Simulation summary

Crystal, System, Theory, Remark, Mean electron velocity over the first 50 nm of travel (E = 100 kV/cm) [10⁷ cm/s], "Longitudinal electron mobility (∥ E, Monte Carlo) [cm²/(V s)]"
chalcopyrite MgGeAs2, "bands: hse06, direction: fastest, kelvin: 300, field: 100, length: 50, height: 0.55", "ensemble Monte Carlo (on r2SCAN's valleys corrected by HSE06, with an input set by hand)", with an input chosen by hand, 3.93, 3600